Computed values

DFT (r2SCAN) predicts that Cu3SrO3 (space group P1, no. 1) has a net spin moment of 0.00 Bohr magnetons per atom. DFT (r2SCAN) predicts that Ge2TcO6 (space group Pbcn) has a net spin moment of 0.00 Bohr magnetons per atom.